Calculated properties

Fe2PbO4 (Fd-3m) / MS2 (remark: not the ground state) / DOS within ~0.4 eV of EF: 0.646 states/eV per atom / near-EF spin polarization: -79.36 % / max. atomic spin moment ms: 0.871 μ_B
Ca2 La3 N4 (C2/m), wavelength: 633, thickness: 10 / r²SCAN, for the best-conducting or the mean polarisation / lowest plasmon excitation energy (polarization-averaged or polarized along the best-conducting direction): 0.71 eV / threshold energy for interband transitions to give ε″ = 1 (most conductive or averaged polarisation): 1.28 eV
I4/mmm Sr4P2O(110)/I-42d CuInSe2(101) / r²SCAN+rVV10 with HSE06 band edges / band offset VBM(film) − VBM(substrate): 0.0140 eV / band offset CBM(film) − CBM(substrate): 1.18 eV
As4 Ge1 Se7 (P-3m1), holes / r²SCAN+SOC (remark: The undoped crystal's own electrons and holes change the coefficient by 10 μV/K or more up to 10¹⁹ per cm³ at 600 K and up to 10²⁰ at 900 K, and the second set's often at heavier doping and lower temperature too. Those values, of which some even have their sign reversed, hang on the gap, and on giving electrons and holes the same relaxation time. r2SCAN usually makes a gap too narrow. HSE06 gives these bands a gap of 0.66 eV) / S (600 K, doping 1e+18 cm⁻³): 200 μV/K / S (600 K, doping 1e+19 cm⁻³): 460 μV/K / S (600 K, doping 1e+20 cm⁻³): 278 μV/K / S (600 K, doping 1e+21 cm⁻³): 91 μV/K
(112) Al1 As1 O4 surface (I-4) / DFT (r2SCAN) / surface energy: 1.22 J/m²
Se1 Y3 (R-3m) / r²SCAN+rVV10 / net magnetic moment μ: 0.00 μB/atom
K3 Np1 S6 Zr2 (C2/m) / DFT (r2SCAN) / mean net atomic charge of K from Bader analysis: 0.79 e / mean net atomic charge of Np from Bader analysis: 1.82 e / mean net atomic charge of Zr from Bader analysis: 1.98 e / mean net atomic charge of S from Bader analysis: -1.36 e
(001) orthorhombic CsAgCl2 surface, 5.5 Å thin film / DFT (r2SCAN) / mean NN distance: 2.780 Å / height difference between the highest and lowest nuclei in the film: 3.140 Å / separation of the closest pair of atoms: 2.514 Å
Co3 Mn1 Se4 (P-43m), Se(Co)^× center, calculated in a cell of 32 atoms / DFT (r2SCAN) / DOS within ~0.4 eV of EF: 0.600 states/eV per atom / near-EF spin polarization: 0.62 % / total spin moment ms of the cell: 45.55 μ_B / max. atomic spin moment ms: 4.126 μ_B
Ca3 Ir3 Zn1 (Cmcm), 193Ir Mössbauer spectrum / DFT (r2SCAN) / average isomer shift relative to Ir metal: 1.91 mm/s
(001) Al1 Cs1 Te2 surface (C2/c), 11.9 Å thin film / MS0 / calculated minimum direct band gap: 2.783 eV
Ba2 K1 O5 P1 (I4/mcm) / hybrid DFT (HSE06) / calculated minimum direct energy gap: 4.49 eV